At the r²SCAN level, La4Y3In4 [Immm] shows a calculated VBM–CBM gap of 0.00 eV.
At the HSE06 level, ZrRuIrGa [F-43m] shows a calculated direct band gap of 0.33 eV, a calculated band gap with SOC of 0.22 eV and a calculated minimum direct band gap with spin-orbit coupling of 0.28 eV.
At the r²SCAN+SOC level, LaRhC2 [P41] (remark: The undoped crystal's own electrons and holes change the coefficient by 10 μV/K or more up to 10²⁰ per cm³ at 300 K, up to 10²⁰ at 600 K and up to 10²¹ at 900 K, and the second set's often at heavier doping and lower temperature too. Those values hang on the gap, and on giving electrons and holes the same relaxation time. r2SCAN can close a real gap. HSE06 gives these bands a gap of 0.19 eV) shows an undoped conductivity σ divided by scattering time τ at 300 K of 3.5 ×10¹⁸ per Ω m s, an undoped conductivity σ divided by scattering time τ at 600 K of 9.2 ×10¹⁸ per Ω m s and an undoped conductivity σ divided by scattering time τ at 900 K of 16 ×10¹⁸ per Ω m s.
At the r²SCAN level, hexagonal AlCuTi [P-62m] shows a CIE L* of 79, an a* value of 0.00, a colour coordinate b* of 4 and a CIE 1976 a,b chroma of 4.
At the AM05 level, triclinic CdMgTe3Zn [P1] (remark: doubtful: it includes the strain energy of another functional's geometry) shows an E_f of -0.46 eV atom⁻¹.
At the r²SCAN+rVV10 level, orthorhombic CaCuSrTe3 [Cmcm] shows a CIE L* of 46, an a* value of -5, a colour coordinate b* of -12 and a CIE 1976 a,b chroma of 13.
According to r²SCAN, In2TeO6 [P321] has a K_0 of 165 GPa.
According to rSCAN, cubic BaKP [F-43m] (+2.4% biaxial strain in the (110) plane) has a calculated lowest direct band-gap energy E_dir of 1.446 eV.
According to r²SCAN, orthorhombic AgCu6Ga6 [Immm] has a real permittivity ε′ at 633 nm of -20 and an imaginary part of the dielectric function at 633 nm of 28.
At the r²SCAN level, luzonite-type Ga3InN4 shows an energy separation between the two highest valence bands of 0.00 eV.
At the r²SCAN+rVV10 level, ZnSnBiSb [R3m] shows a ⟨ε_2^inter⟩ (800–2500 nm) of 14.
According to r²SCAN+rVV10, tetragonal Ba3Br2O5Sc2 [I4/mmm] has an E above hull of 0.0 meV per atom, an E_coh of 6.01 eV atom⁻¹ and a volumetric mass density of 5.43 g/cm^3.
According to r²SCAN+SOC, CoNiIr2 [C2/m] has a magneto-crystalline anisotropy energy density K_MCA of 11.2 MJ/m³, a MCA energy of 1.8 meV per magnetic atom, a μ₀H_a of 34 T, a magnetic hardness parameter κ of 4.57, an upper limit of the energy product of 134 kJ/m³ and a net spin magnetization of 0.82 T.
According to r²SCAN+U, monoclinic HfO6Sr2V [C2/m] has an average Bader volume of Sr of 15.8 Å³, an average Bader volume of Hf of 9.6 Å³, an average Bader volume of V of 6.7 Å³ and an average Bader volume of O of 12.9 Å³.
According to r²SCAN, orthorhombic CaCu2La [Amm2] has a R(450 nm) of 47 %, a R(550 nm) of 53 %, a R(633 nm) of 59 % and a R(650 nm) of 61 %.
At the r²SCAN with HSE06 band edges level, Cl on O's site in Bi12GeO20 [I23] (site 8c at 0.3 0.3 0.3, in the growth that favours it most) (remark: further charges may be stable) shows a formation energy (charge +1, Fermi level at VBM) of -0.83 eV.
According to HSE06+SOC, electron carriers in trigonal Bi2CaSr2 [P-3m1] has a peak thermoelectric power factor per relaxation time at 300 K of 3.7 ×10¹⁰ W/(m K² s), a peak thermoelectric power factor per relaxation time at 600 K of 12 ×10¹⁰ W/(m K² s) and a peak thermoelectric power factor per relaxation time at 900 K of 24 ×10¹⁰ W/(m K² s).
According to r²SCAN, rhombohedral Cl3NaZn [R-3] (on the lattice of NaMnCl3) has a lowest optical phonon frequency at Γ (imaginary shown as negative) of 64.27 1/cm.
According to HSE06, tetragonal CsMnSb [P4/nmm] has a m_e* of 0.43 mₑ.
At the PBEsol level, rhombohedral B2BaO6Zr [R-3] shows a lowest optical phonon frequency at Γ (imaginary shown as negative) of 72.10 1/cm, a direction-averaged optical dielectric constant of 3.544, a zero-frequency electronic refractive index (directional average) of 1.883 and a Δn (n_e − n_o) of -0.165.
At the r²SCAN+rVV10 level, SnGeS3 [P-31m] shows an average DOS within approximately ±0.2 eV of the Fermi level of 0.432 states/eV per atom, a VRH shear modulus G of 16.04 GPa, a VRH Young's modulus of 41.32 GPa, a C11 of 88.64 GPa, a C12 of 34.35 GPa and a C13 of 11.74 GPa.
According to r²SCAN+rVV10, Sb-121 Moessbauer spectrometry of rhombohedral Ba3Sb2 [R-3c] has an antimony isomer shift referenced to InSb of 1.01 mm/s, a Sb quadrupole coupling constant of -0.84 mm/s, an electric field gradient (EFG) V_zz at antimony nuclei of 1.93 ×10²¹ V/m² and a (V_xx − V_yy)/V_zz at the Sb site of 0.00.
According to r²SCAN, a (1 1 -3)-oriented surface of monoclinic CoIrLa2O6 [P21/c] (top layer O, then 3 O) has a shift of the outer O atoms toward the vacuum, relative to the slab midplane of -0.34 Å.
At the HSE06 level, monoclinic Au3Ti2 [C2/m] shows a magnetization M of 0.63 Bohr magnetons per atom.